Simulation summary

[r2SCAN] YTi2Pt9 (space group P4/mmm): calculated band gap with spin-orbit coupling = 0.00 eV
[r2SCAN] CaPt4Zn4 (space group P42/nmc): calculated band gap with spin-orbit coupling = 0.00 eV